S2ScY3 (P4mm, #99) / isotropic Eliashberg theory in PBEsol / Tc (isotropic Migdal–Eliashberg) 0.2 K
CuLi5Si2 (P-4m2, #115) / isotropic Eliashberg theory in r2SCAN / Tc (isotropic Migdal–Eliashberg) 0.2 K
LaTh2 (P4/nmm, #129) / isotropic Eliashberg theory in PBEsol / Tc (isotropic Migdal–Eliashberg) 2.5 K
ThCr2Si2-type As2BaRh2 (I4/mmm, #139) / isotropic Eliashberg theory in PBEsol / Tc (isotropic Migdal–Eliashberg) 0.7 K
padmaite (BiPdSe) / isotropic Eliashberg theory in PBEsol / Tc (isotropic Migdal–Eliashberg) 0.2 K; vs expt.: superconducting temperature 1 K
TaBeB (P-6m2) / isotropic Eliashberg theory in PBEsol / Tc (isotropic Migdal–Eliashberg) 0.0 K
D022-Ga3Ti / isotropic Eliashberg theory in r2SCAN / Tc (isotropic Migdal–Eliashberg) 0.0 K
Li3Sc3Ge2As (P-62m) / isotropic Eliashberg theory in PBEsol / Tc (isotropic Migdal–Eliashberg) 5.3 K
Na2Ra (P6_3/mmc, #194) / isotropic Eliashberg theory in PBEsol / Tc (isotropic Migdal–Eliashberg) 0.0 K
H2Ta (Fm-3m, #225) / isotropic Eliashberg theory in PBEsol / Tc (isotropic Migdal–Eliashberg) 4.6 K
Tc2Th (P6_3/mmc, #194) / isotropic Eliashberg theory in PBEsol / Tc (isotropic Migdal–Eliashberg) 2.4 K; vs expt.: superconducting temperature 5.3 K (C-14)
Ca4H12Rh3 (Im-3m, #229) / isotropic Eliashberg theory in r2SCAN / Tc (isotropic Migdal–Eliashberg) 0.0 K
SrAcTl2 (Fm-3m) / isotropic Eliashberg theory in PBEsol / Tc (isotropic Migdal–Eliashberg) 2.2 K
CaGe2Rh (Cmcm, #63) / isotropic Eliashberg theory in PBEsol / Tc (isotropic Migdal–Eliashberg) 3.9 K
B2 AuYb / isotropic Eliashberg theory in PBEsol / Tc (isotropic Migdal–Eliashberg) 0.0 K
CaCoGe2 (Cmcm, #63) / isotropic Eliashberg theory in PBEsol / Tc (isotropic Migdal–Eliashberg) 2.5 K